{"formula": "Cu2InSe2S", "sg": "#9", "xc": "r2SCAN meta-GGA", "Bader volume averaged over Cu sites [Å³]": 14.4, "Bader volume averaged over In sites [Å³]": 20.0, "Bader volume averaged over Se sites [Å³]": 28.7, "Bader volume averaged over S sites [Å³]": 24.7}
{"formula": "Gd1.5La0.5CuO4", "sg": "#139", "case": "random mixed crystal", "xc": "r2SCAN meta-GGA", "average magnitude of the local Gd spin moment (atomic spheres) [Bohr magnetons]": 6.84, "average magnitude of the local Cu spin moment (atomic spheres) [Bohr magnetons]": 0.48}
{"formula": "rutile HfO2", "case": "Hf interstitial, in the growth that favours it most", "xc": "r²SCAN with HSE06 band edges", "remark": "further charges may be stable", "energy of formation for net charge -2 with the electron chemical potential at the VBM [eV]": 14.98, "energy of formation for net charge -3 with the electron chemical potential at the VBM [eV]": 20.16, "energy of formation for net charge -4 with the electron chemical potential at the VBM [eV]": 25.34}
{"formula": "Ba2RuO5", "sg": "#123", "xc": "r2SCAN meta-GGA", "Bader volume averaged over Ba sites [Å³]": 24.0, "Bader volume averaged over Ru sites [Å³]": 8.9, "Bader volume averaged over O sites [Å³]": 14.4}
{"formula": "Ra2P2S6", "sg": "#14", "xc": "r2SCAN meta-GGA", "r2SCAN band gap without spin-orbit coupling [eV]": 3.48}
{"formula": "Si2N2O", "sg": "Cmc21", "case": "+1.12% shear strain between [001] and [100]", "xc": "r²SCAN0", "theoretical smallest direct gap [eV]": 7.642}
{"formula": "Rb3La2AcTe6", "sg": "C2/m", "xc": "r²SCAN+rVV10", "hole effective mass along [010] [mₑ]": 0.63, "hole effective mass along the a axis [mₑ]": 0.63, "mh* (⊥ ab plane) [mₑ]": 2.6}
{"formula": "BaCuPdF6", "sg": "#5", "xc": "r2SCAN meta-GGA", "energy offset ΔE to the next same-spin valence band [eV]": 0.34, "energy separation between the spin-up and spin-down valence-band maxima [eV]": 0.55}
{"formula": "Ni5Ga3Sn2", "sg": "#63", "xc": "r2SCAN meta-GGA", "occupation n_3d per Ni atom": 8.9, "nickel 3d band centre (filled states only, Fermi level at zero) [eV]": -2.06, "occupation n_4s per Ga atom": 1.2, "gallium 4s band centre (filled states only, Fermi level at zero) [eV]": -6.98, "occupation n_4p per Ga atom": 2.3, "gallium 4p band centre (filled states only, Fermi level at zero) [eV]": -4.16}
{"formula": "RhIn3", "sg": "#136", "xc": "PET-OMat-S (machine-learned potential)", "volume per atom [A^3/atom]": 23.0}
{"formula": "Rb2CuPtO4", "sg": "Amm2", "xc": "r2SCAN meta-GGA", "nearest-neighbour Cu–O distance [Å]": 1.82, "nearest-neighbour Pt–O distance [Å]": 1.98, "nearest-neighbour Rb–O distance [Å]": 2.79}
{"formula": "HfZrRh4", "sg": "F-43m", "xc": "r2SCAN meta-GGA", "formation energy [eV atom⁻¹]": -0.64}
{"formula": "TaNi2Cu", "sg": "I4/mmm", "xc": "r2SCAN meta-GGA", "resistivity × MFP, worst axis [×10⁻¹⁶ Ω m²]": 24.8}
{"formula": "Rb2ThTeO6", "sg": "Fm-3m", "xc": "HSE06 hybrid DFT", "theoretical Eg [eV]": 4.82}
{"formula": "vacancy-ordered double perovskite Rb2SeBr6", "sg": "#225", "xc": "r2SCAN meta-GGA", "formation energy [eV atom⁻¹]": -1.17}
{"formula": "C10H13Cl2N3O4", "sg": "P-1", "xc": "r²SCAN+rVV10", "Bader partial charge averaged over C sites [e]": 0.50, "Bader partial charge averaged over H sites [e]": 0.35, "Bader partial charge averaged over O sites [e]": -1.28, "Bader partial charge averaged over N sites [e]": -1.33, "Bader partial charge averaged over Cl sites [e]": -0.23}
{"formula": "Cu3TaTe2Se2", "sg": "Cmm2", "case": "at 600 K", "xc": "r²SCAN+rVV10", "a-axis κph within one 100 nm crystallite [W/m·K]": 1.6, "single-grain lattice thermal conductivity κl (b axis, 100 nm grain) [W/m·K]": 1.4, "lattice thermal conductivity along the c axis within a single 100 nm grain [W/m·K]": 1.4}
{"formula": "BaSrSi2", "sg": "Pmc21", "xc": "r2SCAN meta-GGA", "volume per atom [A^3/atom]": 29.6}
{"formula": "ThCr2Si2-type PrCo2P2", "xc": "r2SCAN meta-GGA", "Co site magnetic moment without 4f moments [Bohr magnetons]": 0.84}
{"formula": "Ba4InReO8", "sg": "#65", "xc": "r2SCAN meta-GGA", "E above hull [meV per atom]": 0.0, "cohesive energy per atom [eV atom⁻¹]": 5.46, "mass density [g cm⁻³]": 7.08, "spin-orbit-corrected formation energy per atom [eV atom⁻¹]": -2.543}
{"formula": "YSc2AlInN5", "sg": "Cm", "xc": "r2SCAN meta-GGA", "mean interatomic distance between indium and its 6 nearest neighbouring atoms [Å]": 2.327, "mean interatomic distance between aluminum and its 6 nearest neighbouring atoms [Å]": 2.174}
{"formula": "TaMo5", "sg": "#10", "case": "-2% uniaxial strain along [100]", "xc": "CHGNet 0.3.0 (machine-learned potential)", "lowest zone-centre optic mode frequency (negative when imaginary) [cm-1]": 50.56}
{"formula": "CsScMo2O8", "sg": "#164", "case": "Zr-on-Sc substitution, in the growth that favours it most", "xc": "r²SCAN with HSE06 band edges", "remark": "further charges may be stable", "energy of formation for net charge +1 with the electron chemical potential at the VBM [eV]": -3.41, "energy of formation for net charge 0 with the electron chemical potential at the VBM [eV]": 0.53}
{"formula": "film of orthorhombic CoGe2 (110) on tetragonal CdGeAs2 (100)", "xc": "r²SCAN+rVV10 with HSE06 band edges", "remark": "this method failed a lab check: a barrier's change between two metals on one substrate", "electron barrier height [eV]": 0.12, "hole barrier height [eV]": 0.33}
{"formula": "GaN (0001)/Ti2AlN interface", "xc": "r²SCAN with HSE06 band edges", "remark": "this method failed its lab check", "electron barrier height [eV]": -0.23, "hole barrier height [eV]": 3.38}
{"formula": "a-Si–Zr–O–N (29.1 at.% Si, 6 at.% Zr, 54.5 at.% O and 10.4 at.% N)", "xc": "r²SCAN+rVV10", "remark": "a learned potential made the glass", "constant-volume specific heat (harmonic approximation, 100 K) [kJ/(kg K)]": 0.221, "constant-volume specific heat (harmonic approximation, 150 K) [kJ/(kg K)]": 0.354, "constant-volume specific heat (harmonic approximation, 200 K) [kJ/(kg K)]": 0.466, "constant-volume specific heat (harmonic approximation, 250 K) [kJ/(kg K)]": 0.560, "constant-volume specific heat (harmonic approximation, 300 K) [kJ/(kg K)]": 0.638, "constant-volume specific heat (harmonic approximation, 400 K) [kJ/(kg K)]": 0.756}
{"formula": "V4AlSe8", "sg": "#216", "case": "neutral B interstitial, 26-atom cell, from the pure elements", "xc": "DFT (PBEsol)", "E_f [eV]": 1.60}
{"formula": "MgMnP", "sg": "Pnma", "xc": "r2SCAN meta-GGA", "Bader volume averaged over Mg sites [Å³]": 5.8, "Bader volume averaged over Mn sites [Å³]": 13.8, "Bader volume averaged over P sites [Å³]": 26.3}
{"formula": "Y3Fe5O12 garnet", "xc": "r²SCAN+U", "nearest-neighbour Fe–O distance [Å]": 1.87, "nearest-neighbour Y–O distance [Å]": 2.36}
{"formula": "TeCl3", "sg": "#8", "case": "at 6 GPa", "xc": "HSE06+BSE", "Eb (lowest direct exciton) [eV]": 0.661, "EX (lowest bright state) [eV]": 3.054, "n(589 nm) with excitonic effects": 2.561}
{"formula": "TiSi2-type RuAl2", "case": "negative charge carriers (e⁻)", "xc": "r²SCAN + SOC", "remark": "The undoped crystal's own electrons and holes change the coefficient by 10 μV/K or more up to 10¹⁹ per cm³ at 300 K, up to 10²⁰ at 600 K and up to 10²⁰ at 900 K, and the second set's often at heavier doping and lower temperature too. Those values, of which some even have their sign reversed, hang on the gap, and on giving electrons and holes the same relaxation time. HSE06 gives these bands a gap of 0.58 eV", "maximum PF/τ at 300 K with a Seebeck coefficient of at least 100 μV/K in magnitude [×10¹⁰ W/(m K² s)]": 13}
{"formula": "cubic RbCl (100)/orthorhombic InBr (010) interface, coincidence cell 2", "xc": "r²SCAN+rVV10", "W_sep [J/m2]": 0.191, "shortest nearest-neighbour distance across the interface [Å]": 3.48, "interface dipole [eV]": -0.314}